{"compound": "BaSb2As", "space_group": "C2/m", "method": "r²SCAN+rVV10", "quadrupole coupling size (Sb) [MHz]": 595, "highest NQR line (Sb) [MHz]": 172, "field gradient Vzz (As) [×10²¹ V/m²]": -16.3, "field gradient's asymmetry (As)": 0.05, "quadrupole coupling size (As) [MHz]": 123, "highest NQR line (As) [MHz]": 61.5}
{"compound": "Rb4OBr2", "space_group": "I4/mmm", "method": "r²SCAN+rVV10", "quadrupole coupling size (Br) [MHz]": 18.6, "highest NQR line (Br) [MHz]": 9.30}
{"compound": "InGa2Sn2", "space_group": "P4/mbm", "method": "DFT (r2SCAN)", "quadrupole coupling size (Ga) [MHz]": 8.19, "highest NQR line (Ga) [MHz]": 4.48, "field gradient Vzz (Sn) [×10²¹ V/m²]": -4.54, "field gradient's asymmetry (Sn)": 0.79}
{"compound": "LaNi3Cu", "space_group": "Imma", "method": "DFT (r2SCAN)", "quadrupole coupling size (Cu) [MHz]": 34.9, "highest NQR line (Cu) [MHz]": 17.7}
{"compound": "CaCu4Ga", "space_group": "P-6m2", "method": "DFT (r2SCAN)", "quadrupole coupling size (Ga) [MHz]": 18.7, "highest NQR line (Ga) [MHz]": 9.37}
{"compound": "BaCuTe2O7", "space_group": "Ama2", "method": "DFT (r2SCAN)", "quadrupole coupling size (Cu) [MHz]": 59.7, "highest NQR line (Cu) [MHz]": 29.9}
{"compound": "YRhNpO6", "space_group": "P-31c", "method": "r²SCAN+U", "quadrupole coupling size (O) [MHz]": 4.45, "highest NQR line (O) [MHz]": 1.23}
{"compound": "BeThN2", "space_group": "Cmcm", "method": "DFT (r2SCAN)", "quadrupole coupling size (Th) [MHz]": 632, "highest NQR line (Th) [MHz]": 169}
{"compound": "Cs2GeI2Br4", "space_group": "I4/mmm", "method": "r²SCAN+rVV10", "quadrupole coupling size (Ge) [MHz]": 8.10, "highest NQR line (Ge) [MHz]": 1.35, "field gradient Vzz (I) [×10²¹ V/m²]": 68.0, "field gradient's asymmetry (I)": 0.00, "quadrupole coupling size (I) [MHz]": 1132, "highest NQR line (I) [MHz]": 339}
{"compound": "Ba(BF4)3", "space_group": "P6_3/m", "method": "DFT (r2SCAN)", "quadrupole coupling size (B) [MHz]": 0.199, "highest NQR line (B) [MHz]": 0.105}
{"compound": "CsBSe2", "space_group": "C2/c", "method": "r²SCAN+rVV10", "quadrupole coupling size (B) [MHz]": 0.153, "highest NQR line (B) [MHz]": 0.081, "field gradient Vzz (Se) [×10²¹ V/m²]": -27.1, "field gradient's asymmetry (Se)": 0.73}
{"compound": "AgFeO3", "space_group": "R-3", "method": "r²SCAN+U", "quadrupole coupling size (O) [MHz]": 4.20, "highest NQR line (O) [MHz]": 1.17}
{"compound": "RhZnGa4", "space_group": "I4/mcm", "method": "DFT (r2SCAN)", "quadrupole coupling size (Ga) [MHz]": 19.3, "highest NQR line (Ga) [MHz]": 10.6}
{"compound": "LaMg2AgAu4", "space_group": "R-3m", "method": "DFT (r2SCAN)", "quadrupole coupling size (Mg) [MHz]": 8.87, "highest NQR line (Mg) [MHz]": 2.66, "field gradient's asymmetry (Ag)": 0.00}
{"compound": "lisiguangite (BiCuPtS3)", "method": "DFT (r2SCAN)", "quadrupole coupling size (Cu) [MHz]": 10.3, "highest NQR line (Cu) [MHz]": 5.15}
{"compound": "Ti2Pt2GaBi", "space_group": "I-42d", "method": "DFT (r2SCAN)", "quadrupole coupling size (Ga) [MHz]": 4.36, "highest NQR line (Ga) [MHz]": 2.18, "field gradient Vzz (Bi) [×10²¹ V/m²]": 3.52, "field gradient's asymmetry (Bi)": 0.00, "quadrupole coupling size (Bi) [MHz]": 36.0, "highest NQR line (Bi) [MHz]": 5.99}
{"compound": "NaAl(CO3)(OH)2", "space_group": "Imma", "method": "DFT (r2SCAN)", "quadrupole coupling size (Al) [MHz]": 6.26, "highest NQR line (Al) [MHz]": 1.84, "field gradient Vzz (H) [×10²¹ V/m²]": 3.41, "field gradient's asymmetry (H)": 0.02, "quadrupole coupling size (H) [MHz]": 0.235, "highest NQR line (H) [MHz]": 0.178}
{"compound": "In4GaSn4", "space_group": "P2/m", "method": "DFT (r2SCAN)", "quadrupole coupling size (Ga) [MHz]": 12.2, "highest NQR line (Ga) [MHz]": 6.35}
{"compound": "Ni2PdZn8", "space_group": "Cmmm", "method": "DFT (r2SCAN)", "quadrupole coupling size (Pd) [MHz]": 74.6, "highest NQR line (Pd) [MHz]": 22.0}
{"compound": "Ca2InGe2", "space_group": "P4/mbm", "method": "DFT (r2SCAN)", "quadrupole coupling size (In) [MHz]": 108, "highest NQR line (In) [MHz]": 18.1, "field gradient Vzz (Ge) [×10²¹ V/m²]": -14.6, "field gradient's asymmetry (Ge)": 0.18, "quadrupole coupling size (Ge) [MHz]": 69.0, "highest NQR line (Ge) [MHz]": 11.5}
{"compound": "Sc4CoNi2Cu", "space_group": "R-3m", "method": "DFT (r2SCAN)", "quadrupole coupling size (Ni) [MHz]": 1.19, "highest NQR line (Ni) [MHz]": 0.594, "field gradient Vzz (Cu) [×10²¹ V/m²]": -0.80, "field gradient's asymmetry (Cu)": 0.00, "quadrupole coupling size (Cu) [MHz]": 4.25, "highest NQR line (Cu) [MHz]": 2.13}
{"compound": "CaIn2HfO6", "space_group": "R3", "method": "DFT (r2SCAN)", "quadrupole coupling size (Hf) [MHz]": 881, "highest NQR line (Hf) [MHz]": 189}
{"compound": "C7H7NO4S", "space_group": "P21/c", "method": "r²SCAN+rVV10", "quadrupole coupling size (S) [MHz]": 2.90, "highest NQR line (S) [MHz]": 1.49}
{"compound": "hexagonal delafossite CuScO2", "method": "DFT (r2SCAN)", "quadrupole coupling size (Sc) [MHz]": 20.3, "highest NQR line (Sc) [MHz]": 4.35, "field gradient Vzz (O) [×10²¹ V/m²]": 4.17, "field gradient's asymmetry (O)": 0.00, "quadrupole coupling size (O) [MHz]": 2.58, "highest NQR line (O) [MHz]": 0.775}